## LaTiAs (space group P4/nmm)
HSEsol results
conventional cell volume: 131.1 Å³
number of formula units Z: 2
volume per atom: 21.86 Å³

## inverse perovskite Ti3InC
GGA-PBEsol results
conventional cell volume (Z = 1): 73.98 Å³

## YCo (space group P6_3/mmc)
r²SCAN results
conventional cell volume (4 atoms): 83.64 Å³

## NaBa2Cu3S5 (space group C2/m)
GGA-PBEsol results
conventional cell volume: 902.0 Å³
number of atoms in the cell: 44

## RhVS4 (space group Pca21)
r2SCAN+rVV10 results
conventional cell volume: 396.2 Å³
number of formula units Z: 4

## AuZn3 (space group I4/mmm)
GGA-PBEsol results
conventional cell volume (Z = 2): 116.5 Å³

## niobium dioxide bromide (space group Pnma)
r2SCAN+D4 results
conventional cell volume (Z = 4): 314.1 Å³

## ZrGeSiO6 (space group P2)
SevenNet-l3i5 (machine-learned potential) results
conventional cell volume (Z = 1): 168.5 Å³

## Cs4HfGeCl12 (space group R-3m)
GGA-PBEsol results
conventional cell volume (hexagonal axes, Z = 3): 1627 Å³
volume per atom: 30.12 Å³

## CoAg2Cu2Al5 (space group Cm)
r²SCAN results
conventional cell volume (Z = 2): 296.9 Å³
volume per atom: 14.84 Å³

## CoPt6In (space group P4/mmm)
PET-OMat-S (machine-learned potential) results
remark: not the ground state
conventional cell volume (8 atoms): 125.1 Å³
volume per atom: 15.63 Å³

## lanthanum aluminum germanide (space group Cmcm)
r²SCAN results
conventional cell volume: 277.2 Å³
number of atoms in the cell: 12